(001) Y2ThN surface (Immm, #71); r²SCAN+rVV10; E_surf 1.20 J/m2
(001) KAuO2 surface (Pmmm, #47), a half layer of K termination above O; r²SCAN; E_surf 0.49 J/m2
(110) kappa-Al2O3 surface, AlO (out of Al5O8) termination above Al4O7 (out of Al5O8) and Al6O8; r²SCAN; E_surf 1.99 J/m2 [experiment: Al2O3 (phase not stated): mean surface energy = 0.905 J/m² (face)]
(11-21) KGa5SnP6 surface (P3m1, #156); r²SCAN (remark: may be polar); E_surf 0.82 J/m2
(10-11) Cr2Ru3Al surface (P-3m1, #164); r²SCAN; E_surf 2.79 J/m2
(10-10) Sc4AlN3 surface (P6_3/mmc, #194); r²SCAN; E_surf 1.44 J/m2
Ti3WRu2 (P4/mmm), (110) surface, 8.7 Å film; optB86b-vdW (remark: doubtful: it includes the strain energy of another functional's geometry); E_surf 2.92 J/m2
(2-1-12) Na3PbTi2(CN2)6 surface (P-31m, #162); r²SCAN; E_surf 0.32 J/m2
(211) In2Ti2O7 surface (Fd-3m, #227); r²SCAN (remark: perhaps lowered by a distortion); E_surf 1.07 J/m2
(100) CaRhGeSi2 surface (I4mm, #107), thickness t = 8.3 Å; WC (remark: doubtful: it includes the strain energy of another functional's geometry); E_surf 1.11 J/m2
BaAu3Ge (I4mm), (100) surface, 11.9 Å film; HSE06 (remark: doubtful: it includes the strain energy of another functional's geometry); E_surf 0.65 J/m2
(10-17) AlCrO3 surface (R-3, #148); r²SCAN+U; E_surf 2.12 J/m2
Au2InSn (R3m), (11-20) surface, 5.9 Å film; LDA (remark: doubtful: it includes the strain energy of another functional's geometry); E_surf 0.92 J/m2
(100) Mg3HgTe4 surface (P-43m, #215); r²SCAN+rVV10; E_surf 0.44 J/m2
(331) Fe2PtSi surface (F-43m, #216); r²SCAN; E_surf 1.71 J/m2
(107) Nb2W3Mo4 surface (I4/mmm, #139); r²SCAN; E_surf 3.30 J/m2
Bi3O2S2I (I4mm), (112) surface; r²SCAN+D4; E_surf 0.49 J/m2
MgY2GeO6 (R-3), (11-20) surface, 8.1 Å film; HISS (remark: doubtful: it includes the strain energy of another functional's geometry); E_surf 1.25 J/m2
(131) TaWB surface (Cmcm, #63); r²SCAN; E_surf 3.67 J/m2
(100) Cd4HgO5 surface (C2/m, #12), thickness t = 14.4 Å; LDA (remark: doubtful: it includes the strain energy of another functional's geometry); E_surf 1.54 J/m2
(010) BaTeS3 surface (Pnma, #62); r²SCAN+rVV10; E_surf 0.40 J/m2
(210) BaTi4O6 surface (P4/mmm, #123); r²SCAN; E_surf 1.30 J/m2
(01-12) Ti4C3O surface (R-3m, #166), a half layer of Ti termination above a half layer of C, a half layer of Ti and CO; r²SCAN; E_surf 2.39 J/m2
(100) Ca5Sb2As2 surface (Cmce, #64), As termination above 2 Ca; r²SCAN+rVV10; E_surf 0.86 J/m2